First-principles data

Compound  Symmetry  Case  measured  Functional  Remark  Result
BeZnSe2  Pna21  CB electrons  -  HSE06 + SOC  -  Seebeck coefficient at 900 K (doping 1e+18 per cm³) -618 μV/K; Seebeck coefficient at 900 K (doping 1e+19 per cm³) -427 μV/K; Seebeck coefficient at 900 K (doping 1e+20 per cm³) -266 μV/K; Seebeck coefficient at 900 K (doping 1e+21 per cm³) -130 μV/K
Mn8Ba8O21  Pm  -  -  r²SCAN+U  -  energy above hull 0.0 meV/atom; density 5.91 g/cm³
Nb2PdSe4S2  C2/m  -  -  r²SCAN+rVV10  -  elastic constant (C44) 20.3 GPa; elastic constant (C55) 17.4 GPa; elastic constant (C66) 9.9 GPa; elastic constant (C15) 2.0 GPa; elastic constant (C25) 3.9 GPa; elastic constant (C35) 20.6 GPa
ZrRuP  Pnma  (210) surface, ending in P over Zr  -  DFT (r2SCAN)  -  tensile surface stress averaged over directions 1.8 N/m
Sn2Se3  Pnma  -  -  r²SCAN+rVV10  elastically unstable  density 5.64 g/cm³
La12Pd5Sn  Immm  -  -  DFT (r2SCAN)  -  mean Bader basin volume (La) 29.8 Å³; mean Bader basin volume (Pd) 30.0 Å³; mean Bader basin volume (Sn) 48.0 Å³
AlGaPd2Ca2  Ibam  -  -  DFT (r2SCAN)  -  width of hyperbolic range 0.00 eV; mean interband ε2 from 800 to 2500 nm 30
BaSrCdAsP  Cmc21  -  -  r²SCAN+rVV10 shifted to the HSE06 gap  -  calculated onset above band gap 0.25 eV; onset of direct absorption at 10 per μm 2.35 eV; direct absorption at 589 nm 6.7 per μm; efficiency of an ideal solar cell 0.5 μm thick by direct absorption 25.9 %
Bi8Pt3Co  P2/m  -  -  r²SCAN+rVV10  -  mean interband ε2 from 800 to 2500 nm 37
amorphous Si9Te62Se29  -  -  -  r²SCAN+rVV10  a learned potential made the glass  density 5.10 g/cm³
PdCuAc2O6  P21/c  -  -  r²SCAN+U  -  net magnetic moment 0.00 μB per atom
V4ZnC2S  P-6m2  -  -  DFT (r2SCAN)  -  shear modulus 120 GPa; Young's modulus 295 GPa; Poisson ratio 0.23; density 5.86 g/cm³; hydrostatic bulk modulus 180 GPa; universal anisotropy index 0.18
GaZn3Ti4  Pmmm  -  -  DFT (r2SCAN)  -  volume 15.4 Å³ per atom
GaCl2I  C2/m  at 6 GPa  -  rVV10  doubtful: it relaxed to a cell whose proportions differ from the given one's by over 8%; without LO-TO splitting  highest zone-center phonon frequency 402 cm⁻¹
CrB2  R-3m  +2.4% biaxial strain in the (10-10) plane  unstrained CrB2 (AlB2 type, P6/mmm): density = 5.16 g/cm³ (X-ray)  DFT (r2SCAN)  -  lattice constant a 2.904 Å; lattice constant c 19.57 Å; density 5.050 g/cm³; mean distance to the nearest neighbour 1.866 Å; shortest distance from Cr to its first shell of neighbours 2.124 Å; longest distance from Cr to its first shell of neighbours 2.261 Å
SnRu2Mn  P4/mmm  -  -  DFT (LDA)  -  net magnetic moment 0.78 μB per atom